TlLuSe2 (R-3m, rhombohedral) by r2SCAN+rVV10 => largest phonon frequency in the Brillouin zone 201 cm⁻¹, ω_LO,max at Γ 201 cm⁻¹, mean phonon frequency 103 cm⁻¹, T_D derived from the average phonon frequency 198 K, largest gap in the phonon spectrum 9 cm⁻¹, energy of zero-point lattice vibrations 19.2 meV/atom
Th(AsO4)F (C2/m, monoclinic) by r2SCAN => largest phonon frequency in the Brillouin zone 997 cm⁻¹, ω_LO,max at Γ 997 cm⁻¹, mean phonon frequency 352 cm⁻¹, T_D derived from the average phonon frequency 676 K, largest gap in the phonon spectrum 207 cm⁻¹, energy of zero-point lattice vibrations 65.5 meV/atom
WSeS (P-3m1) by r2SCAN+rVV10 => largest phonon frequency in the Brillouin zone 431 cm⁻¹, mean phonon frequency 236 cm⁻¹, T_D derived from the average phonon frequency 452 K, largest gap in the phonon spectrum 0 cm⁻¹, energy of zero-point lattice vibrations 43.9 meV/atom, c_v at 298 K 0.225 J/(g K)
Ag2(O2)F3 (P-1, triclinic) by r2SCAN (remark: has imaginary modes; may be too low, without LO-TO splitting) => largest phonon frequency in the Brillouin zone 1436 cm⁻¹
MnSe (P63mc) by r2SCAN => largest phonon frequency in the Brillouin zone 256 cm⁻¹, ω_LO,max at Γ 256 cm⁻¹, mean phonon frequency 149 cm⁻¹, T_D derived from the average phonon frequency 286 K, largest gap in the phonon spectrum 15 cm⁻¹, energy of zero-point lattice vibrations 27.8 meV/atom; vs experiment: MnSe (cubic, Fm-3m): Debye temperature = 360 K
Sn4TeS3 (Pm, monoclinic) by r2SCAN+rVV10 => largest phonon frequency in the Brillouin zone 296 cm⁻¹, ω_LO,max at Γ 296 cm⁻¹, mean phonon frequency 132 cm⁻¹, T_D derived from the average phonon frequency 254 K, largest gap in the phonon spectrum 14 cm⁻¹, energy of zero-point lattice vibrations 24.6 meV/atom
NaGdSe2 (R-3m, rhombohedral) by r2SCAN+rVV10 => largest phonon frequency in the Brillouin zone 217 cm⁻¹, ω_LO,max at Γ 216 cm⁻¹, mean phonon frequency 130 cm⁻¹, T_D derived from the average phonon frequency 249 K, largest gap in the phonon spectrum 0 cm⁻¹, energy of zero-point lattice vibrations 24.2 meV/atom
Sr2Ir(OH)8 (P21/c, monoclinic) by r2SCAN => largest phonon frequency in the Brillouin zone 3762 cm⁻¹, mean phonon frequency 897 cm⁻¹, T_D derived from the average phonon frequency 1721 K, largest gap in the phonon spectrum 1614 cm⁻¹, energy of zero-point lattice vibrations 166.8 meV/atom, c_v at 298 K 0.539 J/(g K)
V2MoF8 (C2/m, monoclinic) by r2SCAN+U (remark: may be too low, without LO-TO splitting) => largest phonon frequency in the Brillouin zone 657 cm⁻¹
NaAg3O2 (Ibam, orthorhombic) by r2SCAN => largest phonon frequency in the Brillouin zone 544 cm⁻¹, ω_LO,max at Γ 544 cm⁻¹, mean phonon frequency 223 cm⁻¹, T_D derived from the average phonon frequency 427 K, largest gap in the phonon spectrum 62 cm⁻¹, energy of zero-point lattice vibrations 41.4 meV/atom
SrP3 (C2/m) by r2SCAN (remark: may be too low, without LO-TO splitting) => largest phonon frequency in the Brillouin zone 447 cm⁻¹
anti-Ruddlesden-Popper Ca4Sb2O (I4/mmm) by r2SCAN+rVV10 => largest phonon frequency in the Brillouin zone 431 cm⁻¹, ω_LO,max at Γ 399 cm⁻¹, mean phonon frequency 175 cm⁻¹, T_D derived from the average phonon frequency 335 K, largest gap in the phonon spectrum 13 cm⁻¹, energy of zero-point lattice vibrations 32.5 meV/atom
SrV7O12 (C2/m, monoclinic) by r2SCAN+U (remark: has imaginary modes; may be too low, without LO-TO splitting) => largest phonon frequency in the Brillouin zone 624 cm⁻¹
chalcopyrite magnesium silicon phosphide (I-42d, tetragonal) by r2SCAN => largest phonon frequency in the Brillouin zone 521 cm⁻¹, ω_LO,max at Γ 521 cm⁻¹, mean phonon frequency 296 cm⁻¹, T_D derived from the average phonon frequency 568 K, largest gap in the phonon spectrum 50 cm⁻¹, energy of zero-point lattice vibrations 55.1 meV/atom
LiBeP (P4/nmm, tetragonal) by r2SCAN => largest phonon frequency in the Brillouin zone 642 cm⁻¹, ω_LO,max at Γ 638 cm⁻¹, mean phonon frequency 333 cm⁻¹, T_D derived from the average phonon frequency 639 K, largest gap in the phonon spectrum 0 cm⁻¹, energy of zero-point lattice vibrations 61.9 meV/atom
YMoO3 (Pnma) by r2SCAN+U => largest phonon frequency in the Brillouin zone 686 cm⁻¹, ω_LO,max at Γ 684 cm⁻¹, mean phonon frequency 330 cm⁻¹, T_D derived from the average phonon frequency 632 K, largest gap in the phonon spectrum 35 cm⁻¹, energy of zero-point lattice vibrations 61.3 meV/atom
Zn2SnSiN4 (Pmn21, orthorhombic) by r2SCAN => largest phonon frequency in the Brillouin zone 893 cm⁻¹, ω_LO,max at Γ 893 cm⁻¹, mean phonon frequency 428 cm⁻¹, T_D derived from the average phonon frequency 821 K, largest gap in the phonon spectrum 93 cm⁻¹, energy of zero-point lattice vibrations 79.6 meV/atom
SiNF (Pmn21, orthorhombic) by r2SCAN+rVV10 => largest phonon frequency in the Brillouin zone 1159 cm⁻¹, ω_LO,max at Γ 1159 cm⁻¹, mean phonon frequency 539 cm⁻¹, T_D derived from the average phonon frequency 1034 K, largest gap in the phonon spectrum 82 cm⁻¹, energy of zero-point lattice vibrations 100.2 meV/atom
Ba2IrO6 (P63mc, hexagonal) by r2SCAN (remark: may be too low, without LO-TO splitting) => largest phonon frequency in the Brillouin zone 747 cm⁻¹
Pr3Si6N11 (P4bm) by r2SCAN => largest phonon frequency in the Brillouin zone 1181 cm⁻¹, ω_LO,max at Γ 1181 cm⁻¹, mean phonon frequency 513 cm⁻¹, T_D derived from the average phonon frequency 985 K, largest gap in the phonon spectrum 99 cm⁻¹, energy of zero-point lattice vibrations 95.5 meV/atom
ZnPtO3 (R-3, rhombohedral) by r2SCAN => largest phonon frequency in the Brillouin zone 669 cm⁻¹, mean phonon frequency 367 cm⁻¹, T_D derived from the average phonon frequency 704 K, largest gap in the phonon spectrum 107 cm⁻¹, energy of zero-point lattice vibrations 68.3 meV/atom, c_v at 298 K 0.304 J/(g K)
cadmium sulfide (Pmmn, orthorhombic) by r2SCAN+rVV10 => largest phonon frequency in the Brillouin zone 346 cm⁻¹, mean phonon frequency 169 cm⁻¹, T_D derived from the average phonon frequency 324 K, largest gap in the phonon spectrum 34 cm⁻¹, energy of zero-point lattice vibrations 31.4 meV/atom, c_v at 298 K 0.321 J/(g K); vs experiment: CdS (wurtzite, P63mc): Debye temperature = 219 K (0 K)
Rb6MgS4 (P63mc, hexagonal) by r2SCAN+rVV10 => largest phonon frequency in the Brillouin zone 329 cm⁻¹, ω_LO,max at Γ 329 cm⁻¹, mean phonon frequency 128 cm⁻¹, T_D derived from the average phonon frequency 246 K, largest gap in the phonon spectrum 44 cm⁻¹, energy of zero-point lattice vibrations 23.9 meV/atom
LiBa2GaS4 (P21/m, monoclinic) by r2SCAN+rVV10 => largest phonon frequency in the Brillouin zone 448 cm⁻¹, ω_LO,max at Γ 447 cm⁻¹, mean phonon frequency 190 cm⁻¹, T_D derived from the average phonon frequency 365 K, largest gap in the phonon spectrum 19 cm⁻¹, energy of zero-point lattice vibrations 35.4 meV/atom
copper magnesium tin selenide (I-4, tetragonal) by r2SCAN (remark: may be too low, without LO-TO splitting) => largest phonon frequency in the Brillouin zone 294 cm⁻¹
neodymium nitride (Fm-3m, cubic) by r2SCAN (remark: has imaginary modes; may be too low, without LO-TO splitting) => largest phonon frequency in the Brillouin zone 540 cm⁻¹
CuPt-ordered In2AsP (R3m) by r2SCAN+rVV10 => largest phonon frequency in the Brillouin zone 330 cm⁻¹, ω_LO,max at Γ 329 cm⁻¹, mean phonon frequency 176 cm⁻¹, T_D derived from the average phonon frequency 338 K, largest gap in the phonon spectrum 58 cm⁻¹, energy of zero-point lattice vibrations 32.8 meV/atom
cesium hexachlorogermanate (Fm-3m, cubic) by r2SCAN+rVV10 => largest phonon frequency in the Brillouin zone 323 cm⁻¹, ω_LO,max at Γ 323 cm⁻¹, mean phonon frequency 152 cm⁻¹, T_D derived from the average phonon frequency 292 K, largest gap in the phonon spectrum 50 cm⁻¹, energy of zero-point lattice vibrations 28.3 meV/atom
ZnScCrS4 (Imma) by r2SCAN => largest phonon frequency in the Brillouin zone 414 cm⁻¹, ω_LO,max at Γ 402 cm⁻¹, mean phonon frequency 233 cm⁻¹, T_D derived from the average phonon frequency 447 K, largest gap in the phonon spectrum 0 cm⁻¹, energy of zero-point lattice vibrations 43.4 meV/atom
Ba2CoF6 (Cmce, orthorhombic) by r2SCAN+U => largest phonon frequency in the Brillouin zone 464 cm⁻¹, ω_LO,max at Γ 460 cm⁻¹, mean phonon frequency 209 cm⁻¹, T_D derived from the average phonon frequency 401 K, largest gap in the phonon spectrum 0 cm⁻¹, energy of zero-point lattice vibrations 38.9 meV/atom
BaDy2O4 (Pnma) by r2SCAN => largest phonon frequency in the Brillouin zone 581 cm⁻¹, ω_LO,max at Γ 581 cm⁻¹, mean phonon frequency 265 cm⁻¹, T_D derived from the average phonon frequency 508 K, largest gap in the phonon spectrum 19 cm⁻¹, energy of zero-point lattice vibrations 49.2 meV/atom
LaAl4 (I4/mmm, tetragonal) by r2SCAN => largest phonon frequency in the Brillouin zone 386 cm⁻¹, mean phonon frequency 207 cm⁻¹, T_D derived from the average phonon frequency 398 K, largest gap in the phonon spectrum 43 cm⁻¹, energy of zero-point lattice vibrations 38.6 meV/atom, c_v at 298 K 0.458 J/(g K)